First-principles data

r2SCAN+rVV10 gives monolayer PbBi₂Te₄ stacked on monolayer WS₂ an adhesion energy of 15.38 meV/Å^2 and an interlayer spacing of 3.502 Å. r2SCAN+rVV10 gives GeI2 (R-3m) a magnetic moment per atom of 0.00 Bohr magnetons per atom. r2SCAN meta-GGA predicts that tetragonal Sc₄Co (I4₁/amd, No. 141) has an EFG Vzz (Sc) of -2.33 ×10²¹ V/m², a Sc-site field-gradient asymmetry parameter of 0.73, a magnitude of CQ(Sc) of 12.4 MHz, a frequency of the uppermost Sc NQR line of 2.51 MHz, an EFG Vzz (Co) of -14.8 ×10²¹ V/m² and a Co-site field-gradient asymmetry parameter of 0.00. r2SCAN+rVV10 with HSE06 band edges gives rhombohedral LiNbO₃(112̄0) covered by hexagonal La(0001) (remark: this method failed a lab check: a barrier's change between two metals on one substrate) an n-SBH of 0.44 eV and a p-SBH of 4.60 eV. G0W0@r2SCAN predicts that cubic HfZr₃O (Pm3̄m, No. 221) has a τe at 2 eV (G₀W₀) of 4.1 fs, an inelastic mean free path (IMFP) of 2 eV electrons from G₀W₀ of 2.0 nm, an inelastic mean free path (IMFP) of 5 eV electrons from G₀W₀ of 0.5 nm, a τh at 2 eV (G₀W₀) of 3.1 fs and a hole IMFP at 2 eV (G0W0) of 1.1 nm. r2SCAN meta-GGA predicts that Sc6SiS5 (C2/m) has an atomic volume of 18.2 Å³ per atom. r2SCAN meta-GGA gives monoclinic Sr₄Rh₂Zn₃ (C2/m, No. 12) a plasma frequency ωp of 2.94 eV, a root mean square (RMS) electron velocity on the Fermi surface of 4.02 ×10⁵ m/s, a product of resistivity and mean free path of 24.7 ×10⁻¹⁶ Ω m², a lowest Drude plasma frequency of 2.44 eV, a maximum plasma frequency of 3.25 eV and a ρ × λ (best axis) of 21.2 ×10⁻¹⁶ Ω m². r2SCAN meta-GGA predicts that rhombohedral Sr₃YbRhO₆ (R3̄c, No. 167) (absolute temperature 300 K) has a heat-carrier mean free path (median) of 30 nm, a median speed of heat-carrying phonons of 2.9 km s⁻¹ and a median relaxation time τ of the heat carriers of 8.9 ps. PET-OMat-S (machine-learned potential) predicts that cubic LiTiIrSn (F4̄3m, No. 216) has an atomic volume of 15.7 Å³ per atom. r2SCAN+rVV10 shifted to the HSE06 gap predicts that Cs8Au3Br4 (C2/m) has a long-wavelength refractive index of 2.26, a high-frequency dielectric constant of 5.13 and a refractive index n (λ = 589 nm) of 1.81. HSE06+SOC gives rhombohedral TiNb₃O₆ (R3̄, No. 148) an intrinsic Saa(900 K) of 312 μV K⁻¹ and an intrinsic Scc(900 K) of -599 μV K⁻¹. r2SCAN+rVV10 predicts that C10H22MgO2 (C2/c) has an atomic volume of 8.1 Å³ per atom.